r²SCAN, for the best-conducting or the mean polarisation run on antiperovskite Er₃InN finished: photon energy at which the interband ε_2 reaches 1 for the best-conducting or the mean polarization = 1.16 eV, lowest plasmon energy ħω_p (highest-conductivity or averaged polarization) = 0.76 eV